Computed values

formula; symmetry; functional; result
SnO2; P21; GGA-PBEsol; "unit cell volume 260.8 Å³; number of atoms in the cell 12; volume per atom 21.73 Å³"
LaLuO₃ (lanthanum lutetium oxide); R3̄; r2SCANh; "conventional cell volume (hexagonal axes) 463.8 Å³; number of atoms in the cell 30"
Sr3WO6; R-3; r2SCAN+rVV10; "cell volume V (hexagonal axes, Z = 3) 442.5 Å³; volume per atom 14.75 Å³"
Na2Ag3Cl5; C2/m; SevenNet-l3i5 (machine-learned potential); "cell volume (20 atoms) 452.1 Å³; volume per atom 22.61 Å³"
Zn₃SnHg₂S₆; P1; PET-OMAD-S (machine-learned potential); "unit cell volume 275.3 Å³; number of formula units Z 1"
C₅H₅ClIAs; P2₁/m; HSE06+D3(BJ); cell volume (Z = 2) 426.0 Å³
Cu16In7Al8BSe16S16; P1; r2SCANh; "unit-cell volume 1331 Å³; number of formula units Z 1"
MnSn₄Te₄Se; I4; r²SCAN; "unit cell volume (20 atoms) 605.2 Å³; volume per atom 30.26 Å³"
PS₂; C2/m; rev-vdW-DF2; unit cell volume (Z = 4) 252.7 Å³
CaCd₃; Pm3̄m; HSEsol; cell volume (Z = 1) 96.50 Å³
B2 PtAl; Pm-3m; PET-OMAD-S (machine-learned potential); unit-cell volume (2 atoms) 28.67 Å³
A15 V3Ga; Pm-3n; LAK; "cell volume V 118.0 Å³; number of atoms in the cell 8"
BaAgSb; P63/mmc; PBEsol+D3(BJ); "unit cell volume 172.8 Å³; number of formula units Z 2; volume per atom 28.79 Å³"
MnGeTeO₆; P312; r2SCAN+U+rVV10; unit cell volume (Z = 1) 101.0 Å³
ZrHf₂GeO₈; Pmm2; MACE-MPA-0 (machine-learned potential); volume of the conventional unit cell (12 atoms) 239.0 Å³
Nb₃W₃PtAl; R3; GGA-PBEsol; "unit cell volume (hexagonal axes, Z = 3) 386.2 Å³; volume per atom 16.09 Å³"